Simulation summary

When monoclinic HfO2 (P21/c) (+4.5% shear strain between [010] and [001]) is calculated with rSCAN, the electron effective mass is 1.51 m_0. When orthorhombic K2Pt(CN)4 (Pccn, orthorhombic) is calculated with HSE06, the theoretical electronic band gap is 3.2 eV. We ran HSE06 on tetragonal Sr2FeO2F2 (I4/mmm, tetragonal) (-3.6% strain along [110], no Poisson relaxation) and found that its frequency of the lowest Γ-point optical mode (negative values denote imaginary frequencies) is 122.4 cm⁻¹. We ran r2SCAN+U on triclinic Cr2Ti3Sb(PO4)6 (P1, triclinic) and found that its Sb 5p PDOS per atom integrated over occupied states is 1.3, its centre of gravity of the occupied Sb 5p states with respect to the top of the valence band is -6.67 eV, its P 3p PDOS per atom integrated over occupied states is 1.0, its centre of gravity of the occupied P 3p states with respect to the top of the valence band is -7.44 eV, its O 2p PDOS per atom integrated over occupied states is 5.0 and its centre of gravity of the occupied O 2p states with respect to the top of the valence band is -5.21 eV. We ran r2SCAN with HSE06 band edges on the Mg(Pt) defect in double perovskite La2MgPtO6 (remark: further charges may be stable) and found that its E_ZPL (electron capture, initial charge -1) is 3.29 eV, its relaxation energy for electron capture in charge state -1 is 0.62 eV, its average phonon energy for electron capture in charge state -1 is 67 meV, its lower bound on the HR factor for electron capture at charge -1 is 9.3, its classical ΔEb for nonradiative electron capture at charge -1 is 2.87 eV and its PL peak position for radiative electron capture by the -1 charge state is 2.67 eV. We ran r2SCAN on tetragonal SrTiPt2Ga (I-4m2, tetragonal) and found that its frequency of the lowest Γ-point optical mode (negative values denote imaginary frequencies) is 95.01 cm⁻¹. We ran r2SCAN+rVV10 with HSE06 band edges on a NbC(100) contact on ScTaO4(010) (remark: this method failed a lab check: a barrier's change between two metals on one substrate) and found that its electron injection barrier is 0.964 eV and its hole injection barrier is 4.83 eV. We ran r2SCAN on hexagonal Li2Pd (P6/mmm, hexagonal) and found that its width of the hyperbolic region is 0.00 eV and its mean interband ε″ (800–2500 nm) is 9.2. When a-SiMgON (28.5 at.% Si, 16 at.% Mg, 20.5 at.% O and 35 at.% N) is calculated with r2SCAN+rVV10 (remark: a learned potential made the glass), the Cahill-Pohl minimum thermal conductivity at 300 K is 1.4 W/m-K, the high-temperature minimum thermal conductivity (Cahill model) is 2.0 W/m-K, the longitudinal sound velocity is 8.46 km s⁻¹ and the transverse sound speed cT is 4.78 km s⁻¹. We ran HISS on tetragonal Zr3Sc3Ru2Pd4 (I4/mmm, tetragonal) and found that its DOS within ~0.4 eV of EF is 0.449 states/eV per atom. When hexagonal DyPt4In4 (P63/mmc, hexagonal) is calculated with r2SCAN, the ε2^inter(0.5 eV) is 54, the ε2^inter(0.75 eV) is 37, the ε2^inter(1 eV) is 25, the ε2^inter(1.25 eV) is 16, the ε2^inter(1.5 eV) is 18 and the ε2^inter(2 eV) is 16. We ran MACE-MPA-0 (machine-learned potential) on hexagonal Gd6CoTe2 (P-62m, hexagonal) (uniaxial strain ε = -1% along [0001]) and found that its strain energy per atom is 0.612 meV per atom and its uniaxial stress (+ tensile, − compressive) is -0.729 GPa. We ran r2SCAN+rVV10 on C13H14Cl2N2Zn (P21/m) and found that its N 2p PDOS per atom integrated over occupied states is 3.7, its centre of gravity of the occupied N 2p states with respect to the top of the valence band is -3.96 eV, its H 1s PDOS per atom integrated over occupied states is 0.7, its centre of gravity of the occupied H 1s states with respect to the top of the valence band is -4.72 eV, its Zn 3d PDOS per atom integrated over occupied states is 10 and its centre of gravity of the occupied Zn 3d states with respect to the top of the valence band is -4.27 eV. We ran r2SCAN+rVV10 on CdI2-type SiS2 (at 600 kelvin) and found that its median heat-carrier MFP is 12 nm, its median group velocity of heat-carrying phonons is 4.4 km s⁻¹ and its median relaxation time of heat-carrying phonons is 2.3 ps. When monoclinic KNaZn3O4 (Cm, monoclinic) is calculated with DD-r2SCANH, the theoretical maximum bandgap in the neighbourhood of the Fermi energy is 4.096 eV and the theoretical energy of the lowest unoccupied state relative to the highest occupied state is 4.096 eV. When orthorhombic Zn3Ti2O7 (Cmc21, orthorhombic) is calculated with r2SCAN, the bulk modulus is 171 GPa. When orthorhombic MoPO4 (Cmcm, orthorhombic) is calculated with r2SCAN+U, the largest atom-resolved magnetic moment is 1.76 μ_B, the μ0M is 0.00 T and the min(E_non-FM) − EFM is -26 meV per magnetic atom. We ran r2SCAN on hexagonal CmHTe (P-6m2, hexagonal) and found that its hole effective mass in the ab plane is 0.28 m_0 and its mh* (∥ c) is 1.8 m_0. When hexagonal Y10In3Sn3 (P-62m, hexagonal) is calculated with r2SCAN, the Y 4d projected DOS at the Fermi level (states/eV per Y atom) is 0.52, the In 5s projected DOS at the Fermi level (states/eV per In atom) is 0.005, the In 5p projected DOS at the Fermi level (states/eV per In atom) is 0.23, the Sn 5s projected DOS at the Fermi level (states/eV per Sn atom) is 0.004 and the Sn 5p projected DOS at the Fermi level (states/eV per Sn atom) is 0.092. When orthorhombic Ba2GaZrTe5 (Cmc21, orthorhombic) is calculated with r2SCAN+rVV10, the magnetic moment is 0.0 μ_B/atom. When monoclinic CaMgK2I6 (Pm, monoclinic) (in the CaMgTl2I6 lattice) is calculated with r2SCAN+rVV10, the frequency of the lowest Γ-point optical mode (negative values denote imaginary frequencies) is 13.85 cm⁻¹. When monoclinic La3Ag2Au4 (C2/m, monoclinic) is calculated with r2SCAN, the bulk modulus is 74 GPa. We ran r2SCAN+rVV10 on ThP(100) deposited on ScPO4(110) and found that its shortest film–substrate distance is 2.51 Å and its interface dipole is -0.74 eV. When Ti4AuInC2 (P-6m2) is calculated with r2SCAN, the normalized volume derivative of the magnetic moment, (V/M)(dM/dV) is 2.71 and the K is 151 GPa.